1. tetragonal TaCoAl₅ in No. 123: r²SCAN interband imaginary permittivity ε″ at 0.5 eV 73, interband imaginary permittivity ε″ at 0.75 eV 23, interband imaginary permittivity ε″ at 1 eV 18, interband imaginary permittivity ε″ at 1.25 eV 17, interband imaginary permittivity ε″ at 1.5 eV 17, interband imaginary permittivity ε″ at 2 eV 18
2. tetragonal La₂Sb in No. 129, (101) slab, film thickness 8.2 Å: PET-OMat-S (machine-learned potential) E_surf 0.75 J m⁻²
3. amorphous ITZO (In:Sn:Zn = 38:36:26): r2SCAN+rVV10 (remark: a learned potential made the glass; this method failed its lab check; its conductivities tend to be low) diffuson thermal conductivity (Allen-Feldman) at 300 K 0.792 W/m·K, thermal diffusivity at 300 K 0.314 mm²/s
4. orthorhombic TiTa₂Sb in No. 40: r²SCAN theoretical band gap 0.00 eV
5. monoclinic AlC₄N₂H₄Br₃ in No. 15: r2SCAN+rVV10 rigidity modulus 8.6 GPa, elastic modulus (E) 21.9 GPa, Poisson ratio (ν) 0.28, density 2.74 g cm⁻³, bulk modulus (K) 13.7 GPa, AU 5.2
6. Sn2Nb2O7 in C2/m: r²SCAN (remark: has imaginary modes) most negative vibrational frequency of the lattice -37 cm-1, maximum phonon frequency 858 cm-1, frequency of the uppermost LO branch as q → 0 855 cm-1
7. monoclinic La₃Fe₄Al₂ in No. 12: r²SCAN nearest-neighbour bond length d(Fe–Al) 2.51 Å, dNN(Fe–Fe) 2.55 Å, nearest-neighbour bond length d(La–Fe) 2.83 Å
8. chalcopyrite In₀.₅Ga₀.₅P in No. 122: r²SCAN electron-phonon contribution to the band gap temperature coefficient at 300 K (fixed lattice) -0.30 meV/K, zero-point vibrational correction to the bandgap without lattice expansion -55 meV, fixed-lattice el-ph ΔEg(300 K) including ZPR -117 meV
9. monoclinic MnSbTe₄ in No. 12: r2SCAN+rVV10 EFG tensor eigenvalue Vzz for Mn -0.44 ×10²¹ V/m², Mn quadrupolar asymmetry parameter ηQ 0.59, Mn quadrupolar coupling magnitude 3.49 MHz, highest-frequency Mn NQR line 0.989 MHz, EFG tensor eigenvalue Vzz for Sb -3.82 ×10²¹ V/m², Sb quadrupolar asymmetry parameter ηQ 0.67
10. ZnP3Cl2 in P2: HSE theoretical minimum direct band gap 2.70 eV
11. rhombohedral MgTi₃Ru₄ in No. 166: SevenNet-0 (machine-learned potential) V/N 14.9 Å3/atom
12. KCaF3 in Pnma: r²SCAN vibrational Helmholtz free energy at 50 K 38 meV/atom, vibrational Helmholtz free energy at 100 K 35 meV/atom, vibrational Helmholtz free energy at 200 K 18 meV/atom, vibrational Helmholtz free energy at 298 K -8 meV/atom, vibrational Helmholtz free energy at 600 K -131 meV/atom, vibrational Helmholtz free energy at 1000 K -353 meV/atom
13. monoclinic Li₃AgNp₂S₆ in No. 12: r²SCAN electron effective mass me* along the b direction 5.2 m₀, electron m* at 4° relative to the c axis 24 m₀
14. tetragonal ordered Mg₀.₇₅Zn₀.₂₅S in No. 121: DD-r2SCANH with spin-orbit coupling smallest vertical gap relative to the band gap Eg, both from DD-r2SCANH 0.00 eV
15. orthorhombic Rb₂Rh₃S₄ in No. 69: r²SCAN E_hull 0.0 meV/atom, cohesive energy 4.13 eV atom⁻¹, density 4.66 g cm⁻³
16. MnFe3Co4 in Im-3m, dilute Cu solute: r²SCAN copper heat of solution 0.82 eV, copper solution energy E_sol at saturation 0.82 eV, ΔV_rel(Cu) 1.3 Å3, enthalpy of solution at saturation relative to that from the pure element 0.00 eV
17. rhombohedral NiSnF₆·6H₂O in No. 148: r2SCAN+U+rVV10 O 2p orbital occupancy per atom 5.1, O 2p-band center vs. VBM (occupied states) -3.83 eV, H 1s orbital occupancy per atom 0.3, H 1s-band center vs. VBM (occupied states) -7.00 eV, F 2p orbital occupancy per atom 5.6, F 2p-band center vs. VBM (occupied states) -3.47 eV
18. cubic Mn₃Be₃C in No. 227, double counting: fixed, bands: pbesol, kelvin: 600: PBEsol+DMFT at 600 K with a fixed double counting proportion of states on the magnetic ions at the poorer edge of the DMFT band gap, defined as 0 if the gap is absent or set by a broad band 0.00 %
19. tetragonal Zn₃SSe₂ in No. 119, biaxially strained by +1.6% in the (001) plane: PBEsol+D3 theoretical minimum direct band gap 1.496 eV
20. Cu2GaAlS2Se2 in C2: MACE-MPA-0+D3(BJ) (machine-learned potential) V/N 19.9 Å3/atom
21. orthorhombic LaNpN₃ in No. 74: r²SCAN EFG tensor eigenvalue Vzz for La -11.0 ×10²¹ V/m², La quadrupolar asymmetry parameter ηQ 0.71, La quadrupolar coupling magnitude 54.7 MHz, highest-frequency La NQR line 11.1 MHz
22. tetragonal Fe₂CoMn₂Ni in No. 99: HSE (remark: doubtful: it relaxed to a cell whose proportions differ from the given one's by over 8%) density of states within about 0.2 eV of the Fermi energy 0.436 states/eV per atom, near-EF spin polarization -44.60 %, largest on-site spin moment 3.994 Bohr magnetons
23. orthorhombic AuGe₄ in No. 68: MS-PBEl (remark: doubtful: the k-mesh, or the interpolation on it, may be too coarse) density of states within about 0.2 eV of the Fermi energy 0.395 states/eV per atom
24. rhombohedral BiSc(BO₃)₂ in No. 148, O self-interstitial (Oᵢ): HSE (+1/0) level relative to the valence band maximum 0.42 eV, donor ionization energy (+1/0) 4.71 eV, (0/−2) level relative to the valence band maximum 1.48 eV, (0/−2) level's depth below the conduction band minimum 3.65 eV